Computed values

Crystal; Symmetry; Theory; Remark; Total spin moment [μB per formula unit]
Hf₂TiVO₈; P1̄, no. 2; HSE06+D3(BJ)-ATM; another spin order may be lower; 1.00
Lu₈B₁₈O₂₇Cl₂₄; P31m, no. 157; r2SCAN+rVV10; -; 0.00
SrSnP₂Se₆; P2₁, no. 4; DFT-r2SCAN; -; 0.00
Ca₂Pt₂CoNiP₄; C222, no. 21; DFT-PBEsol; another spin order may be lower; 1.16
Li2MgGeTe4; I-4; DFT-r2SCAN; -; 0.00
FeIr₃; P6₃/mmc, no. 194; HISS; not the ground state; 4.05
HfSc₂Mn₃Ge₃; Amm2, no. 38; optB88-vdW; another spin order may be lower; 6.88
Y₄As₂Se₃; Cc, no. 9; r2SCAN+rVV10; -; 0.00